DFT results

TaSeS₂ [P2₁/m] / vdW-DF3-opt2 / net moment: 0.00 μB per atom
WSb₂O₆ [Fmm2] / r2SCAN+D4 / net moment: 0.00 μB per atom
löllingite (FeAs₂) / r2SCAN+rVV10 / net moment: 0.00 μB per atom
AlGa₃Se₄ [P3m1] / vdW-DF-cx / net moment: 0.00 μB per atom
HfCu₂Li₂S₄ [Pma2] / GGA-PBE / net moment: 0.00 μB per atom
Hg₂LiCsS₃ [P222₁] / r²SCAN / net moment: 0.00 μB per atom
MgSe [P4332] / r2SCAN+rVV10 / net moment: 0.00 μB per atom
InCuCl₄ [P4̄2c] / r²SCAN / net moment: 0.00 μB per atom
V₂NaHSe₂ [P4/mmm] / r2SCAN+rVV10 / net moment: 0.00 μB per atom
SbBr₃ [P6₃/mmc] / r2SCAN+D4 / net moment: 0.00 μB per atom
PbAgNa₂F₈ [P4] / r²SCAN / net moment: 0.00 μB per atom
Ni₃Th₃Sb₄ [I4̄3d] / r2SCAN+rVV10 / net moment: 0.00 μB per atom
Na2WO4 [Fd-3m] / PBE0 / net moment: 0.00 μB per atom
brushite (CaHPO₄·2H₂O) / r2SCAN+rVV10 / net moment: 0.00 μB per atom
Mn₃LuB₄O₁₂ [R32] / r²SCAN / net moment: 0.60 μB per atom
In₂NiY [Cmcm] / GGA-PBE / net moment: 0.00 μB per atom